MoF4 (molybdenum tetrafluoride) in P42/mnm / r2SCAN+U+rVV10 / mean field temperature 132 K / Curie Weiss temperature -135 K / magnon bandwidth 34 meV / fastest magnon speed 20 km/s / slowest magnon speed 0.83 km/s
C4H4CuN4O6 in Pmna / r2SCAN+rVV10 / mean field temperature 9.7 K / Curie Weiss temperature -9.6 K / magnon bandwidth 5.2 meV / fastest magnon speed 4.7 km/s
Fe2 O9 Sn1 Sr3 in P-3m1 / r²SCAN / mean field temperature 776 K / Curie Weiss temperature 776 K / magnon bandwidth 209 meV
Ga2 Mn1 O8 Te1 in Cmmm / r2SCAN+U / mean field temperature 17 K / Curie Weiss temperature -19 K